1. C20H12FeN8Pd (space group P-1): r²SCAN+rVV10 shear modulus 12.7 GPa, Young's modulus 32.7 GPa, Poisson ratio 0.28, density 1.94 g/cm³, hydrostatic bulk modulus 16.4 GPa, universal anisotropy index 17
2. CuRhCoTi (space group Pmmm): r2SCAN shear modulus 97.0 GPa, Young's modulus 249 GPa, Poisson ratio 0.28, density 8.93 g/cm³, hydrostatic bulk modulus 192 GPa, universal anisotropy index 0.99
3. Sn2SeS (space group P21/m): r²SCAN+rVV10 shear modulus 20.5 GPa, Young's modulus 50.6 GPa, Poisson ratio 0.23, density 5.59 g/cm³, hydrostatic bulk modulus 29.8 GPa, universal anisotropy index 1.6
4. Sc2Co2O3Se2 (space group Immm): r²SCAN+U shear modulus 48 GPa, Young's modulus 126 GPa
5. FeZrTe (space group F-43m): r2SCAN shear modulus 82 GPa, Young's modulus 207 GPa
6. Ru3CoSc4 (space group I4/mmm): r2SCAN shear modulus 59 GPa, Young's modulus 154 GPa
7. Ni3Co (space group P63/mmc): r2SCAN shear modulus 80 GPa
8. C6H6NNaO3S (space group P21/c): r²SCAN+rVV10 shear modulus 7.5 GPa, Young's modulus 19.3 GPa, Poisson ratio 0.29, density 1.72 g/cm³, hydrostatic bulk modulus 12.9 GPa, universal anisotropy index 1.8
9. Cs2Pt3USe6 (space group Fmmm): r²SCAN+rVV10 shear modulus 13.4 GPa, Young's modulus 34.7 GPa, Poisson ratio 0.30, density 7.53 g/cm³, hydrostatic bulk modulus 25.3 GPa, universal anisotropy index 0.83
10. Sn2Pd3Sb (space group Cmcm): r2SCAN shear modulus 31.3 GPa, Young's modulus 86.3 GPa, Poisson ratio 0.38, density 9.28 g/cm³, hydrostatic bulk modulus 118 GPa, universal anisotropy index 1.8
11. Pd2S3 (space group Cmcm): r²SCAN+rVV10 shear modulus 18.9 GPa, Young's modulus 48.6 GPa, Poisson ratio 0.29, density 5.14 g/cm³, hydrostatic bulk modulus 28.4 GPa, universal anisotropy index 4.8
12. PtGeF6 (space group C2/m): r²SCAN+rVV10 shear modulus 17.9 GPa, Young's modulus 46.8 GPa, Poisson ratio 0.31, density 6.22 g/cm³, hydrostatic bulk modulus 33.5 GPa, universal anisotropy index 4.1
13. Al3MnCa2 (space group R-3m): r2SCAN shear modulus 50 GPa, Young's modulus 116 GPa
14. GaIn2Sc3 (space group P4/mmm): r2SCAN shear modulus 40.3 GPa, Young's modulus 102 GPa, Poisson ratio 0.27, density 5.71 g/cm³, hydrostatic bulk modulus 74.9 GPa, universal anisotropy index 1.2
15. Ir2LaGe2 (space group I4/mmm): r2SCAN shear modulus 88 GPa, Young's modulus 218 GPa
16. Al5Pt3Sr (space group Cmcm): r2SCAN shear modulus 45.6 GPa, Young's modulus 121 GPa, Poisson ratio 0.32, density 7.96 g/cm³, hydrostatic bulk modulus 112 GPa, universal anisotropy index 0.53
17. Zr5Sc5As6 (space group Amm2): r2SCAN shear modulus 67.2 GPa, Young's modulus 169 GPa, Poisson ratio 0.25, density 6.01 g/cm³, hydrostatic bulk modulus 114 GPa, universal anisotropy index 0.13
18. brownmillerite-type dicalcium aluminate: r²SCAN+rVV10 shear modulus 86 GPa, Young's modulus 219 GPa
19. Cu5InSi (space group P4/mmm): r2SCAN shear modulus 41.9 GPa, Young's modulus 113 GPa, Poisson ratio 0.35, density 7.94 g/cm³, hydrostatic bulk modulus 128 GPa, universal anisotropy index 0.34
20. Sc3RhGa2 (space group P4/mmm): r2SCAN shear modulus 38.8 GPa, Young's modulus 103 GPa, Poisson ratio 0.33, density 5.82 g/cm³, hydrostatic bulk modulus 101 GPa, universal anisotropy index 2.7
21. Ni5AsSe2 (space group I4/mmm): r²SCAN+rVV10 shear modulus 30.2 GPa, Young's modulus 76.7 GPa, Poisson ratio 0.27, density 7.59 g/cm³, hydrostatic bulk modulus 53.6 GPa, universal anisotropy index 1.4
22. CuCa2GeSi2 (space group Fmmm): r2SCAN shear modulus 54.5 GPa, Young's modulus 130 GPa, Poisson ratio 0.19, density 3.66 g/cm³, hydrostatic bulk modulus 66.0 GPa, universal anisotropy index 0.73
23. BiPtGd (space group F-43m): r²SCAN+rVV10 shear modulus 45.5 GPa, Young's modulus 118 GPa, Poisson ratio 0.30, density 12.3 g/cm³, hydrostatic bulk modulus 99.2 GPa, universal anisotropy index 0.02
24. Ba4Zr3O10 (space group I4/mmm): r2SCAN shear modulus 77.0 GPa, Young's modulus 195 GPa, Poisson ratio 0.26, density 6.10 g/cm³, hydrostatic bulk modulus 138 GPa, universal anisotropy index 0.20
25. HgBaO2 (space group I4/mcm): r2SCAN shear modulus 19 GPa, Young's modulus 52 GPa
26. ScMnNi (space group Imma): r2SCAN shear modulus 65.3 GPa, Young's modulus 164 GPa, Poisson ratio 0.25, density 5.85 g/cm³, hydrostatic bulk modulus 111 GPa, universal anisotropy index 0.33
27. Bi2IrZr3Hf3 (space group P-62m): r2SCAN shear modulus 63.6 GPa, Young's modulus 162 GPa, Poisson ratio 0.28, density 11.8 g/cm³, hydrostatic bulk modulus 121 GPa, universal anisotropy index 0.22
28. InTiPd2 (space group P4/mmm): r2SCAN shear modulus 42.4 GPa, Young's modulus 116 GPa, Poisson ratio 0.36, density 9.34 g/cm³, hydrostatic bulk modulus 141 GPa, universal anisotropy index 1.2
29. WNiSe2Cl2 (space group P3m1): r²SCAN+rVV10 shear modulus 25 GPa, Young's modulus 63 GPa
30. CaFeIrGe2 (space group I-4m2): r2SCAN shear modulus 54.1 GPa, Young's modulus 139 GPa, Poisson ratio 0.29, density 8.23 g/cm³, hydrostatic bulk modulus 108 GPa, universal anisotropy index 0.06
31. ZnIrZr (space group Cmcm): r2SCAN shear modulus 72.7 GPa, Young's modulus 191 GPa, Poisson ratio 0.31, density 11.3 g/cm³, hydrostatic bulk modulus 170 GPa, universal anisotropy index 0.25
32. AlPd2 (space group Pnma): r2SCAN shear modulus 57.1 GPa, Young's modulus 154 GPa, Poisson ratio 0.35, density 9.26 g/cm³, hydrostatic bulk modulus 174 GPa, universal anisotropy index 0.38 [experiment: density = 9.339 g/cm³ (X-ray)]